First-principles data

| Compound | Symmetry | Theory | Result |
|---|---|---|---|
| In4TeSeS2 | P3m1 | PBE+D3 | unit cell volume 239.3 Å³; number of atoms in the cell 8; volume per atom 29.91 Å³ |
| tetragonal Sn<sub>2</sub>La | I4<sub>1</sub>/amd | r2SCAN | unit-cell volume 371.9 Å³; number of atoms in the cell 12 |
| monoclinic Sn<sub>2</sub>AlAg<sub>3</sub>Sr<sub>6</sub> | C2 | r2SCAN+D3(BJ)-ATM | cell volume V 782.8 Å³; number of atoms in the cell 24; volume per atom 32.62 Å³ |
| monoclinic AgRbSb<sub>2</sub>S<sub>4</sub> | C2 | PBEsol | cell volume (16 atoms) 469.9 Å³ |
| tetragonal PdNi<sub>8</sub> | I4/mmm | r2SCAN | unit-cell volume (18 atoms) 198.9 Å³ |
| rhombohedral Al<sub>5</sub>P<sub>3</sub>N<sub>2</sub> | R3m | PBE | cell volume V (hexagonal axes, 30 atoms) 492.6 Å³; volume per atom 16.42 Å³ |
| monoclinic NbZrSe<sub>4</sub> | P2/m | vdW-DF3-opt2 | unit cell volume (Z = 1) 138.2 Å³ |
| orthorhombic RuDySi | Pnma | r2SCAN | unit cell volume 212.4 Å³; number of atoms in the cell 12 |
| monoclinic Ga<sub>2</sub>GeO<sub>5</sub> | C2/m | r2SCAN | cell volume V 313.0 Å³; number of atoms in the cell 32 |
| trigonal Re<sub>2</sub>Mo<sub>2</sub>S<sub>7</sub>Se | P3m1 | PBE+D3(BJ) | conventional cell volume 207.5 Å³; number of atoms in the cell 12; volume per atom 17.29 Å³ |
| K2RbBiF6 | R3 | MACE-MPA-0 (machine-learned potential) | cell volume V (hexagonal axes) 678.5 Å³; number of atoms in the cell 30 |
| 211 MAX phase AlV<sub>2</sub>C | - | r2SCAN+D3(BJ)-ATM | unit cell volume 93.69 Å³; number of atoms in the cell 8 |